{"formula": "GaAl3As4", "sg": "P-43m", "case": "Ga 2p core level, reference: gallium, in space group 64", "xc": "r2SCAN", "binding energy below the valence band edge [eV]": 1116.42, "chemical shift of the core level [eV]": 0.02, "initial-state term of the binding energy shift ΔE_B [eV]": -0.64, "screening contribution to the core-level shift [eV]": 0.65}
{"formula": "blossite (V₂Cu₂O₇)", "case": "Cu 2p3/2", "xc": "HSE06", "binding energy below the valence band edge [eV]": 928.93}
{"formula": "orthorhombic SnSr₂", "sg": "Pnma", "case": "Sn 3d, reference: white tin, in space group 141", "xc": "r2SCAN", "binding energy below the valence band edge [eV]": 483.84, "chemical shift of the core level [eV]": -1.06, "initial-state term of the binding energy shift ΔE_B [eV]": -1.39, "screening contribution to the core-level shift [eV]": 0.33}
{"formula": "orthorhombic Ag₃PS₄", "sg": "Pmn2₁", "case": "S 2p, reference: 2H-TaS2, in space group 194", "xc": "r2SCAN", "binding energy below the valence band edge [eV]": 161.84, "chemical shift of the core level [eV]": 1.03, "initial-state term of the binding energy shift ΔE_B [eV]": 0.45, "screening contribution to the core-level shift [eV]": 0.58}
{"formula": "beta-GaSe", "case": "Ga 2p, reference: gallium, in space group 64", "xc": "r2SCAN", "binding energy below the valence band edge [eV]": 1117.19, "chemical shift of the core level [eV]": 0.79, "initial-state term of the binding energy shift ΔE_B [eV]": -0.10, "screening contribution to the core-level shift [eV]": 0.89}
{"formula": "theta-Al₂O₃", "case": "Al 2p3/2", "xc": "HSE06", "binding energy below the valence band edge [eV]": 71.27}
{"formula": "tetragonal MgC₂", "sg": "P4₂/mnm", "case": "Mg 2p3/2", "xc": "HSE06", "binding energy below the valence band edge [eV]": 47.99}
{"formula": "pyrophyllite dehydroxylate (Al₂Si₄O₁₁)", "case": "O 1s", "xc": "HSE06", "binding energy below the valence band edge [eV]": 528.99}
{"formula": "rhombohedral Bi₃SbTe₆", "sg": "R3̄m", "case": "Bi 4f7/2", "xc": "HSE06", "binding energy below the valence band edge [eV]": 156.31}
{"formula": "tetragonal MnCaSi", "sg": "P4/nmm", "case": "Mn 2p, reference: ferromagnetic MnP, in space group 62", "xc": "r2SCAN", "binding energy below the valence band edge [eV]": 639.05, "chemical shift of the core level [eV]": 0.35, "initial-state term of the binding energy shift ΔE_B [eV]": -0.07, "screening contribution to the core-level shift [eV]": 0.42}
{"formula": "scheelite-type MoSrO₄", "sg": "I4₁/a", "case": "Sr 3d5/2", "xc": "HSE06", "binding energy below the valence band edge [eV]": 128.99}
{"formula": "BaCu2SnS4", "sg": "P3121", "case": "S 2p core level, reference: 2H-TaS2, in space group 194", "xc": "r2SCAN", "binding energy below the valence band edge [eV]": 161.71, "chemical shift of the core level [eV]": 0.90, "initial-state term of the binding energy shift ΔE_B [eV]": 0.45, "screening contribution to the core-level shift [eV]": 0.44}
{"formula": "monoclinic Be₂ZnSe₃", "sg": "Cc", "case": "Be 1s", "xc": "HSE06", "binding energy below the valence band edge [eV]": 111.91}
{"formula": "CaFe2O4-type In₂SrO₄", "case": "Sr 3d5/2", "xc": "HSE06", "binding energy below the valence band edge [eV]": 129.24}
{"formula": "trirutile Ta₂MgO₆", "case": "Mg 2p, reference: magnesium, in space group 194", "xc": "r2SCAN", "binding energy below the valence band edge [eV]": 48.11, "chemical shift of the core level [eV]": -1.39, "initial-state term of the binding energy shift ΔE_B [eV]": -3.48, "screening contribution to the core-level shift [eV]": 2.08}
{"formula": "triclinic RhAgF₆", "sg": "P1̄", "case": "Ag 3d5/2", "xc": "HSE06", "binding energy below the valence band edge [eV]": 362.78}
{"formula": "monoclinic Ga₂O₃", "case": "Ga 2p, reference: gallium, in space group 64", "xc": "r2SCAN", "binding energy below the valence band edge [eV]": 1115.40, "chemical shift of the core level [eV]": -1.00, "initial-state term of the binding energy shift ΔE_B [eV]": -3.22, "screening contribution to the core-level shift [eV]": 2.22}
{"formula": "cubic ZnCd₇Te₈", "sg": "F4̄3m", "case": "Zn 2p, reference: zinc, in space group 194", "xc": "r2SCAN", "binding energy below the valence band edge [eV]": 1021.57, "chemical shift of the core level [eV]": -0.23, "initial-state term of the binding energy shift ΔE_B [eV]": -1.19, "screening contribution to the core-level shift [eV]": 0.96}
{"formula": "tetragonal TiPbO₃", "sg": "P4mm", "case": "Pb 4f7/2", "xc": "HSE06", "binding energy below the valence band edge [eV]": 135.08}
{"formula": "orthorhombic ZrPbO₃", "sg": "Pbam", "case": "Zr 3d, reference: zirconium, in space group 194", "xc": "r2SCAN", "binding energy below the valence band edge [eV]": 179.65, "chemical shift of the core level [eV]": 0.85, "initial-state term of the binding energy shift ΔE_B [eV]": -1.12, "screening contribution to the core-level shift [eV]": 1.97}
{"formula": "finnemanite (Pb₅As₃O₉Cl)", "case": "Cl 2p, reference: BiOCl, in space group 129", "xc": "r2SCAN", "binding energy below the valence band edge [eV]": 196.03, "chemical shift of the core level [eV]": 0.53, "initial-state term of the binding energy shift ΔE_B [eV]": 0.46, "screening contribution to the core-level shift [eV]": 0.07}
{"formula": "tetragonal WO₃", "sg": "P4/nmm", "case": "W 4f7/2", "xc": "HSE06", "binding energy below the valence band edge [eV]": 32.95}
{"formula": "lakargiite (ZrCaO₃)", "case": "Ca 2p3/2", "xc": "HSE06", "binding energy below the valence band edge [eV]": 342.56}
{"formula": "monoclinic BiCa₂F", "sg": "P2₁/c", "case": "Ca 2p3/2", "xc": "HSE06", "binding energy below the valence band edge [eV]": 345.71}